| compound | symmetry | case | experimental value | functional | remark | enthalpy of formation [eV/atom] |
|---|---|---|---|---|---|---|
| TaW2Mo2 | I4/mmm, tetragonal | - | - | r²SCAN | - | -0.1 |
| Ba2Sr2NiCrOs2O12 | R-3m, rhombohedral | - | - | r²SCAN | - | -2.2 |
| RhSbAs | P2_1/c, monoclinic | - | - | r²SCAN | - | -0.6 |
| TiTa4C4 | I4/m | - | - | HSE06 | doubtful: it includes the strain energy of another functional's geometry | -0.8 |
| K2BeSiSe4 | Fddd, orthorhombic | - | - | r2SCAN+rVV10 | - | -1.0 |
| LaMnSiN | P4/nmm, tetragonal | FM ordering | - | r²SCAN | doubtful | -1.0 |
| ordered CdSe0.25S0.75 | Pmn2_1, orthorhombic | - | - | HSEsol | - | -0.8 |
| InSbSe | P-3m1, trigonal | - | - | r2SCAN+rVV10 | - | -0.4 |
| Ba2AuAl4Si3 | P-4m2 | - | - | r²SCAN | - | -0.4 |
| ZrIrSn | F-43m, cubic | - | - | r²SCAN | - | -0.8 |
| V3Ag | Cmmm, orthorhombic | - | - | SevenNet-l3i5 (machine-learned potential) | - | 0.2 |
| MgPtO3 | P6_322, hexagonal | - | - | r²SCAN | - | -1.4 |
| SrPd2In3 | C2/m, monoclinic | - | - | r²SCAN | - | -0.6 |
| PbMgCdO4 | Imma, orthorhombic | - | - | r²SCAN | - | -1.7 |
| Rb3LaPu2S6 | C2/m, monoclinic | - | - | r2SCAN+rVV10 | - | -2.0 |
| LuSeH | P-6m2 | - | - | MACE-MPA-0+D3(BJ) (machine-learned potential) | - | -1.6 |
| Bi2NiPtO8 | P2/m | - | - | r2SCAN+U | - | -1.0 |
| HfTaSe2Te2 | Cm, monoclinic | - | - | PET-OMat-S (machine-learned potential) | doubtful: it includes the strain energy of another functional's geometry | -0.8 |
| Cu3VSeS3 | R3m, rhombohedral | - | - | MACE-MPA-0+D3(BJ) (machine-learned potential) | - | -0.6 |
| FeCoAs4 | P2/m, monoclinic | - | - | r²SCAN | - | -0.2 |
| Mn2CoB2 | P4/mbm, tetragonal | - | - | r²SCAN | - | -0.4 |
| C24H16FeN10Se2 | P-1, triclinic | - | - | r2SCAN+rVV10 | - | 0.1 |
| Ni3Co2Te8 | C2/m, monoclinic | - | - | r²SCAN | - | -0.1 |
| PaSbH2 | R-3m, rhombohedral | - | - | r²SCAN | - | -0.5 |
| cubic Laves phase CaAl2 | - | - | formation enthalpy -0.346 eV/atom | PET-OMat (a learned potential that was trained on PBE), at its own relaxed structure and not DFT's | - | -0.3 |
| Pb0.5Mn0.5S | Fm-3m | random alloy | - | r2SCAN+rVV10 | The cell didn't keep the structure that is given, since its atoms lie 0.36 Å (rms) from their sites, so its values are those of a distorted form | -0.8 |
| Sc2Ga8Al | P4/mmm | - | - | r²SCAN | - | -0.3 |
| Gd4IrCd | F-43m, cubic | - | - | r²SCAN | - | -0.5 |
| Ag3NbSe4 | P-43m, cubic | - | - | SCAN | doubtful: it includes the strain energy of another functional's geometry | -0.4 |
| Pt2GaSn | Fdd2, orthorhombic | - | - | HSE06 | - | -0.7 |
| CeRh3 | Pm-3m, cubic | - | - | r2SCAN0 | - | -0.7 |
| Zr3Ta6BC2 | C2/m, monoclinic | - | - | PET-MAD-S 1.6 (machine-learned potential) | - | -0.4 |